DFT results

crystal & symmetry & theory & result \\
\hline
Cu1 La2 & No. 62 & DFT-r2SCAN & volume of the conventional unit cell 340.4 Å³; number of atoms in the cell 12 \\
Li2 Mn1 N2 & No. 72 & DFT-r2SCAN & volume of the conventional unit cell (Z = 4) 200.2 Å³; volume per atom 10.01 Å³ \\
Ag1 Cu1 Nb1 W1 & No. 25 & DFT-r2SCAN & volume of the conventional unit cell (4 atoms) 62.51 Å³ \\
CsHgAsSe3 & P21/c & r²SCAN+rVV10 & volume of the conventional unit cell (24 atoms) 765.8 Å³; volume per atom 31.91 Å³ \\
NaAg4Sb2 & R-3m & DFT-r2SCAN & volume of the conventional unit cell (hexagonal axes, Z = 3) 479.4 Å³; volume per atom 22.83 Å³ \\
BaPtCd & Cmcm & BEEF-vdW & volume of the conventional unit cell 360.0 Å³; number of atoms in the cell 12; volume per atom 30.00 Å³ \\
double perovskite Sr$_{2}$AlNbO$_{6}$ & - & DFT-PBEsol & volume of the conventional unit cell (40 atoms) 468.0 Å³; volume per atom 11.70 Å³ \\
Al1 Sc6 Zn5 & No. 65 & DFT-PBEsol & volume of the conventional unit cell (Z = 2) 436.1 Å³ \\
Ba1 O12 Sr1 Ta4 & No. 10 & HISS & volume of the conventional unit cell (18 atoms) 242.3 Å³ \\
Ba4PbP & P4/mmm & HSEsol & volume of the conventional unit cell (6 atoms) 252.2 Å³ \\
O11 Sr4 Ti4 & No. 38 & r²SCAN+U & volume of the conventional unit cell (Z = 2) 481.1 Å³ \\
YLuK2F8 & P4/mmm & SevenNet-0 (machine-learned potential) & volume of the conventional unit cell 366.9 Å³; number of atoms in the cell 24 \\
O6 Si2 Sn1 & No. 46 & MACE-MPA-0 (machine-learned potential) & volume of the conventional unit cell (Z = 4) 577.4 Å³; volume per atom 16.04 Å³ \\
chalcopyrite LiGaTe$_{2}$ & No. 122 & vdW-DF3-opt2 & volume of the conventional unit cell (Z = 4) 476.6 Å³; volume per atom 29.79 Å³ \\
SnGe3Se4 & Cm & DFT (LDA) & volume of the conventional unit cell 430.1 Å³; number of formula units Z 2 \\
S3 Te5 W4 & No. 8 & rVV10 & volume of the conventional unit cell 568.7 Å³; number of formula units Z 2; volume per atom 23.70 Å³ \\